DFT results

With DFT (r2SCAN), we obtain for La5Al2Ge2 (Cmce) a Re εr at 633 nm wavelength of 2.0 and an imaginary part of the dielectric constant at a wavelength of 633 nm of 17.

Calculations on a (10-11) slab of CaZn3(CO3)4 (R32) (O termination above O and C, from the bulk band edges) with DFT (r2SCAN) yield a surface electron affinity χ of 2.07 eV.

With r2SCAN+rVV10, we obtain for RaCrAsO (P4/nmm) a Cr local moment of 3.26 μB, an As local moment of -0.26 μB and an O local moment of 0.26 μB.

Calculations on AgCuSc2S4 (I-42m) with SevenNet-l3i5 (machine-learned potential) yield a compression modulus of 60 GPa.

Calculations on NiSbAs (Pmn21) with DFT (r2SCAN) yield a density of states at the Fermi level with spin-orbit coupling of 0.41 per eV per atom.

Calculations on TiIrSi (Pnma) with DFT (r2SCAN) yield a rigidity modulus of 112 GPa and a Young's modulus of 288 GPa.

Calculations on YSbS (I4/mmm) with DFT (r2SCAN) yield a theoretical E_gap with SO coupling of 0.00 eV.

With DFT (r2SCAN), we obtain for TaCuZn2 (P4mm) a size of the Cu NMR quadrupolar coupling CQ of 3.91 MHz and a highest ν_NQR(Cu) of 1.95 MHz.

With r2SCAN+rVV10, we obtain for magnesium hexafluoroantimonate (MgSb2F12) (C2) a cell volume per atom of 12.6 Å3/atom.

Calculations on AgYF4 (P4/mmm) (on the lattice of AgSbF4) with RS-DDH yield a lowest photon energy hν with α ≥ 10 μm⁻¹ of 9.559 eV, a reflectivity R(λ = 589 nm) of 3.730 %, a n(589 nm) of 1.479, an extinction coefficient at 589 nm of 0.000, a n(193 nm) of 1.562 and an extinction coefficient at 193 nm of 0.000.

With r2SCAN+DMFT at 600 K with no U on the anions, we obtain for LiMgV4N6 (P6322) (double counting: following, bands: r2scan, kelvin: 600, wavelength: 5000) a theoretical paramagnetic-state gap in the dynamical mean-field theory calculation of optical properties of 0.0 eV, a reflectivity at 5000 nm (DMFT) of 80 %, an α(5000 nm) from DMFT of 19.4 per μm, a ∫σ_DMFT(ω)dω/∫σ_band(ω)dω for ħω below 0.5 eV of 102 %, a flat-surface solar absorptivity calculated by DMFT of 57 % and a light transmittance τv (metal film, thickness 10 nm, DMFT) of 38 %.

With r2SCAN+rVV10, we obtain for NH4ScF4 (Pnma) a hole effective mass along [001] of 5.3 m₀, a b-axis hole mass mh,b of 38 m₀ and an effective hole mass parallel to a of 43 m₀.

With DFT (r2SCAN), we obtain for ordered Mg0.5Hg0.5S (Pmmn) a heat of formation of -0.81 eV per atom.

Calculations on BaCaMg4P4 (Cmme) with PET-MAD-S 1.6 (machine-learned potential) yield a heat of formation of -1.00 eV per atom.

Calculations on Li3Pa2USe6 (C2/m) with DFT (r2SCAN) yield a partial DOS of Pa 6d states at EF per eV and Pa atom of 0.33, a partial DOS of Pa 5f states at EF per eV and Pa atom of 1.27, a partial DOS of U 6d states at EF per eV and U atom of 0.66, a partial DOS of U 5f states at EF per eV and U atom of 0.32 and a partial DOS of Se 4p states at EF per eV and Se atom of 0.042.

Calculations on GdInI (P-3m1) with r2SCAN+rVV10 yield an E_above_hull of 33 meV per atom, a cohesive energy of 3.82 eV per atom, a density of 6.63 g/cm^3 and an energy of formation including the spin-orbit interaction of -1.023 eV per atom.

Calculations on bcc iron with DFT (r2SCAN) yield a magnetization of 2.62 T and a spin polarization at the Fermi level of -66 %. Measurements on Fe (Im-3m) find a saturation magnetisation of 2.15 T (α, 298 K).

Calculations on C9H7IN2O (P-1) with r2SCAN+rVV10 yield a theoretical smallest same-k valence-to-conduction gap with SOC of 3.02 eV.

With hybrid DFT (HSE06), we obtain for BaMnSnF6 (P3) a theoretical band gap of 5.34 eV.

Calculations on Fr2TaOCl5 (I4mm) with r2SCAN+rVV10 yield an electric field gradient Vzz at Fr of -10.5 ×10²¹ V/m², an asymmetry parameter η of the Fr EFG tensor of 0.93, an electric field gradient Vzz at Ta of -33.8 ×10²¹ V/m², an asymmetry parameter η of the Ta EFG tensor of 0.00, a size of the Ta NMR quadrupolar coupling CQ of 2595 MHz and a highest ν_NQR(Ta) of 556 MHz.

With DFT (r2SCAN), we obtain for ordered Ta0.5Nb0.5Sn2 (I4/mcm) a Bader volume averaged over Ta sites of 18.9 Å3, a Bader volume averaged over Nb sites of 16.7 Å3 and a Bader volume averaged over Sn sites of 25.1 Å3.

Calculations on a Mn substitutional on vanadium (Mn_V) in CsCl-type VRu (1 in 16) with DFT (r2SCAN) yield a cell parameter a of 2.996 Å, an average distance from the dopant site to its 8 nearest neighbors of 2.637 Å and a relative change in volume per atom of 1.000 %.

With DFT (r2SCAN), we obtain for Y2Fe5Ni3B2 (P6mm) a net magnetic moment μ of 0.00 μ_B/atom.

Calculations on Ti3Mo2Ir (Cmmm) with DFT (r2SCAN) yield a compression modulus of 205 GPa.

With DFT (r2SCAN), we obtain for LiErSn (P63mc) a cell volume per atom of 22.5 Å3/atom.

Calculations on Au5NiSb (P4/mmm) with PET-OMat-S (machine-learned potential) yield a heat of formation of 0.07 eV per atom.

Calculations on amorphous Ni0.66B0.26P0.08 with DFT (r2SCAN) (remark: a learned potential made the glass) yield a density of 7.720 g/cm^3, an average coordination number of 11.4, a bond length (mean) of 2.342 Å and a formation energy of -0.231 eV per atom.

Calculations on Ni on Zn's site in AgZn2GaO4 (I-42m) with r2SCAN with HSE06 band edges (remark: further charges may be stable) yield a trap level Et − Ev (+/0) of 0.86 eV and a trap depth Ec − Et (+/0) of 0.79 eV.

With r2SCAN+rVV10 with HSE06 band edges, we obtain for Sr2ZnN2(110) (I4/mmm) contacted by Zr2Ni(101) (I4/mcm) (remark: this method failed a lab check: a barrier's change between two metals on one substrate) an n-type Schottky barrier height of 0.0841 eV and a p-type Schottky barrier height of 1.54 eV.

With DFT (r2SCAN), we obtain for Ca2ZnSn3 (P63/mmc) a D(EF) of 0.10 per eV per atom.

Calculations on HfW4Se10 (P-3m1) with rev-vdW-DF2 yield a cell volume per atom of 21.1 Å3/atom.

Calculations on Li on Al's site in Li5AlO4 (Pbca) (in the growth that favours it most) with r2SCAN with HSE06 band edges (remark: further charges may be stable) yield a formation energy (charge -1, Fermi level at VBM) of 4.10 eV and a formation energy (charge -2, Fermi level at VBM) of 7.51 eV.